Computed values

Within r2SCAN+rVV10, a-Nb–La–O (21.4 at.% Nb, 10.1 at.% La and 68.6 at.% O) (remark: a learned potential made the glass) is found to have a harmonic vibrational heat capacity per unit mass at 100 K of 0.191 J/g·K, a harmonic vibrational heat capacity per unit mass at 150 K of 0.277 J/g·K, a harmonic vibrational heat capacity per unit mass at 200 K of 0.342 J/g·K, a harmonic vibrational heat capacity per unit mass at 250 K of 0.389 J/g·K, a harmonic vibrational heat capacity per unit mass at 300 K of 0.425 J/g·K and a harmonic vibrational heat capacity per unit mass at 400 K of 0.471 J/g·K.

Within r2SCAN+rVV10, Pu₂NaRbCl₈ in P2/m, No. 10 is found to have a mean atomic volume of 30.7 Å^3/atom.

Within r2SCAN meta-GGA, SrBa₆ in R3̄m, No. 166 is found to have a net magnetization of 0.00 Bohr magnetons per atom.

Bi₂GeTe₄ in R3̄m, No. 166 was studied in r2SCAN and r2SCAN+rVV10, where its ε∞ equals 29.5, its vibrational part of the static dielectric constant equals 392, its RI equals 5.43, its birefringence equals 1.071, its normal-incidence reflectance below the band gap equals 0.475 and its electronic polarizability αe equals 49.1 Å³ per formula unit.

Within r2SCAN+SOC, Al₂Mg₆Sr in P4/mmm, No. 123 (remark: doubtful: it includes the strain energy of another functional's geometry) is found to have a heat of formation of -0.08 eV per atom.

NiAg₂F₄ in Pbam, No. 55 was studied in r2SCAN+U, where its heat of formation equals -1.67 eV per atom.

an orthorhombic thallium fluoroberyllate (001)/tetragonal copper indium sulfide (110) junction was studied in r2SCAN+rVV10, where its ideal work of separation equals 0.403 J m-2, its shortest nearest-neighbor distance across the interface equals 2.17 angstrom and its interfacial dipole shift equals -1.03 eV.

Within r2SCAN meta-GGA, the (011) surface of TaNbO5 in Pnma is found to have a surface IP of 7.70 eV.

Within r2SCAN+U, FeCu₂Li₃O₆ in C2/m, No. 12 is found to have a convex hull distance ΔE_hull of 18 meV atom⁻¹ and a crystallographic density Dx of 4.73 g/cm³.

Within r2SCAN+rVV10, Bi₄Y₂S₉ in P3̄c1, No. 165 (at 300 K) is found to have a lattice thermal conductivity κL of 1.6 W m⁻¹ K⁻¹, a phonon thermal conductivity of the isotopically pure crystal of 1.6 W m⁻¹ K⁻¹, a polycrystalline lattice thermal conductivity (100 nm grain size) of 1.1 W m⁻¹ K⁻¹, a lattice thermal diffusivity αL of 1.1 mm²/s, a CV of 1.47 MJ/(m³ K) and a heat-capacity-weighted anharmonic phonon linewidth as a percentage of frequency of 4.0.

C₉H₉Br₃N₂O₃ in P1̄, No. 2 was studied in r2SCAN+rVV10, where its C45 equals -3.3 GPa, its C46 equals 1.9 GPa and its C56 equals 3.2 GPa.

Within HSE06 hybrid DFT, TlSrO₆Cl in P312, No. 149 is found to have a unit-cell parameter c of 5.101 angstrom.

Within r2SCAN meta-GGA, MoTiZr in Imma, No. 74 is found to have a theoretical energy gap of 0.00 eV.

The (001) surface of Y6In3O in Cmc21 was studied in r2SCAN meta-GGA (remark: on the In side of (001)), where its DFT-r2SCAN reaction barrier for N₂ dissociation starting from the free molecule and clean surface equals 0.00 eV.

RhTaS₄ in Pmn2₁, No. 31 was studied in r2SCAN+rVV10, where its mean atomic volume equals 19.3 Å^3/atom.

Within r2SCAN+rVV10 with HSE06 band edges, a monoclinic Ni₃Sn₄ (001)/orthorhombic scandium(III) sulfide (111) Schottky contact (remark: this method failed a lab check: a barrier's change between two metals on one substrate) is found to have an electron injection barrier of 0.246 eV and a hole injection barrier of 1.69 eV.